{"compound": "SZO", "space_group": "Pnma, orthorhombic", "system": "O vacancy (v_O) diffusion, ion charge: -2, path: the easiest that leads in all three directions", "method": "r²SCAN on a learned potential's paths", "migration barrier E_m for 3D percolation [eV]": 0.61}
{"compound": "H-type La2Si2O7", "space_group": "P-1", "system": "La migration by the vacancy mechanism, charge: 3, path: the easiest that leads in all three directions", "method": "r²SCAN on a learned potential's paths", "migration barrier E_m for 3D percolation [eV]": 3.52}